According to RPBE, Ba4Au3Ge20 (Pm-3n) has a formation energy from the elements of -0.31 eV atom⁻¹.